Calculated properties

Sc3O3(PO4) (space group R3m) by DFT (r2SCAN) → electron mass (in the ab plane) 3.6 m_e, electron mass (along c) 6.7 m_e
MoWBiNaO8 (space group No. 82) by DFT (r2SCAN) → electron mass (in the ab plane) 2.6 m_e, electron mass (along c) 2.2 m_e
lisiguangite (PtCuBiS3) by DFT (r2SCAN) → electron mass (along c) 0.39 m_e, electron mass (along b) 0.47 m_e, electron mass (along a) 1.0 m_e
RhTl2K3O6 (space group No. 12) by DFT (r2SCAN) → electron mass (at 2° from the normal to the ab plane) 0.63 m_e, electron mass (at 2° from a) 0.78 m_e, electron mass (along b) 0.79 m_e
IrCoRbS3 (space group No. 11) by DFT (r2SCAN) → electron mass (at 3° from [101]) 5.0 m_e, electron mass (along b) 18 m_e
MoYRa2O6 (space group No. 71) by r2SCAN+U → electron mass (along b) 0.61 m_e, electron mass (along a) 0.69 m_e, electron mass (along c) 5.1 m_e
Rb2Zn3PdF12 (space group R-3m) by DFT (r2SCAN) → electron mass (in the ab plane) 10 m_e, electron mass (along c) 4.5 m_e
C16H12ClNOS (space group No. 2) by r2SCAN+rVV10 → electron mass (along [101]) 3.3 m_e, electron mass (at 14° from [1−1−1]) 22 m_e, electron mass (at 16° from b) 39 m_e
Np2MnNa3Se6 (space group No. 12) by r2SCAN+rVV10 → electron mass (along a) 3.5 m_e, electron mass (along b) 4.3 m_e, electron mass (normal to the ab plane) 42 m_e
Pb3P4O13 (space group No. 2) by DFT (r2SCAN) → electron mass (at 13° from c) 0.64 m_e, electron mass (at 7° from [1−10]) 0.99 m_e, electron mass (at 25° from [111]) 1.3 m_e
FeSb2Se4 (space group No. 12) by r2SCAN+rVV10 → electron mass (along b) 1.2 m_e, electron mass (at 8° from a) 1.8 m_e, electron mass (at 8° from the normal to the ab plane) 2.9 m_e
AuKH2 (space group No. 62) by DFT (r2SCAN) → electron mass (along b) 0.29 m_e, electron mass (along a) 0.62 m_e, electron mass (along c) 2.3 m_e
AcSr3Sb2N (space group No. 71) by r2SCAN+rVV10 → electron mass (along b) 0.11 m_e, electron mass (along a) 0.67 m_e, electron mass (along c) 0.69 m_e
TaCl2F2 (space group No. 71) by r2SCAN+rVV10 → electron mass (along c) 2.9 m_e, electron mass (along b) 3.9 m_e, electron mass (along a) 7.8 m_e
TaNdO4 (space group No. 14) by DFT (r2SCAN) → electron mass (at 4° from the normal to the ab plane) 0.62 m_e, electron mass (along b) 2.9 m_e, electron mass (at 4° from a) 4.1 m_e
Zr3PbK2O8 (space group No. 160) by DFT (r2SCAN) → electron mass (in the ab plane) 1.8 m_e, electron mass (along c) 2.2 m_e